Computed values

- Hf₂Ge (I4/mcm, tetragonal): r²SCAN unit cell volume (12 atoms) 230.3 Å³
- NaH₂N (P-42₁m, tetragonal): DFT-LDA unit cell volume (Z = 2) 68.43 Å³
- AuPd (P3m1, trigonal): MACE-MPA-0 (machine-learned potential) unit cell volume (4 atoms) 67.38 Å³, volume per atom 16.84 Å³
- Au2Al (C2/m): r2SCAN+SOC unit cell volume 203.1 Å³, number of atoms in the cell 12, volume per atom 16.92 Å³
- Sb₂CuCS₂ (Cm, monoclinic): PET-OMat-S (machine-learned potential) unit cell volume (12 atoms) 229.8 Å³
- HfPd₃ (Pm-3m, cubic): r²SCAN unit cell volume (4 atoms) 63.08 Å³
- calcium lanthanum sulphide (I-42d, tetragonal): PET-MAD-S 1.6 (machine-learned potential) unit cell volume (28 atoms) 662.6 Å³, volume per atom 23.66 Å³
- BaSrZnTeO₆ (F-43m, cubic): SevenNet-0 (machine-learned potential) unit cell volume 543.4 Å³, number of atoms in the cell 40, volume per atom 13.58 Å³
- ordered CdSe₀.₅Te₀.₅ (R3m, rhombohedral): PET-OMat-S (machine-learned potential) unit cell volume (hexagonal axes, 12 atoms) 396.8 Å³
- Ga₃P₂As (Cc, monoclinic): PET-OMat-S (machine-learned potential) unit cell volume (24 atoms) 522.7 Å³, volume per atom 21.78 Å³
- InAlO3 (R3c): GGA-PBEsol unit cell volume (hexagonal axes, 30 atoms) 306.4 Å³
- Pd₂Au₃Cd₂Si₃ (P2/m, monoclinic): PET-OMat-S (machine-learned potential) unit cell volume (Z = 1) 179.8 Å³
- ordered Al₀.₅Ga₀.₅P (P-4m2, tetragonal): PET-OMat-S (machine-learned potential) unit cell volume 250.5 Å³, number of atoms in the cell 12
- monoclinic gallium sesquiselenide: r2SCAN+D4 unit cell volume (Z = 4) 494.0 Å³, volume per atom 24.70 Å³
- HgZnTe2 (P63mc): GGA-PBE unit cell volume 264.9 Å³, number of atoms in the cell 8
- Nb₄RuAlN₂ (P-6m2, hexagonal): r²SCAN unit cell volume 111.7 Å³, number of formula units Z 1
- ordered Ga₀.₇₅Al₀.₂₅N (P-43m, cubic): GFN1-xTB (tight binding) unit cell volume 102.0 Å³, number of atoms in the cell 8
- KBi₂ (C2/m, monoclinic): r2SCAN+rVV10 unit cell volume (12 atoms) 459.0 Å³
- Y₂CuAgC (P4/mmm, tetragonal): GGA-PBEsol unit cell volume 91.55 Å³, number of formula units Z 1
- Ti₄MoRh₃ (P4/mmm, tetragonal): PET-MAD-S 1.6 (machine-learned potential) unit cell volume (Z = 1) 120.6 Å³, volume per atom 15.08 Å³
- PtVSbS₆ (P2/m, monoclinic): r2SCAN+rVV10 unit cell volume 738.4 Å³, number of atoms in the cell 36, volume per atom 20.51 Å³
- Ag2BiTeI3 (Amm2): r2SCAN+rVV10 unit cell volume 479.2 Å³, number of atoms in the cell 14
- Hg₂Zn₄SeTe₅ (P3m1, trigonal): HSE12s unit cell volume 359.7 Å³, number of formula units Z 1
- PdNiSi₂ (Pmn2₁, orthorhombic): PET-MAD-S 1.6 (machine-learned potential) unit cell volume 107.5 Å³, number of formula units Z 2, volume per atom 13.44 Å³